{"compound": "Ca3MgZn3", "space_group": "Imm2", "method": "WC", "unit cell volume [Å³]": 342.7, "number of atoms in the cell": 14, "volume per atom [Å³]": 24.48}
{"compound": "HfTi2O6", "space_group": "P321", "method": "r2SCAN+rVV10", "volume of the unit cell [Å³]": 292.7, "number of atoms in the cell": 27}
{"compound": "WCr3O8", "space_group": "Pm", "method": "PET-OMat-S (machine-learned potential)", "unit-cell volume [Å³]": 141.6, "number of formula units Z": 1}
{"compound": "aluminium sulfide", "space_group": "R-3c", "method": "DFT (PBEsol)", "cell volume V (hexagonal axes) [Å³]": 513.9, "number of atoms in the cell": 30, "volume per atom [Å³]": 17.13}